First-principles data

LDA predicts that Sc2CaTe3 (P-3m1, #164) has a cell volume (Z = 1) of 153.7 Å³ and a volume per atom of 25.62 Å³.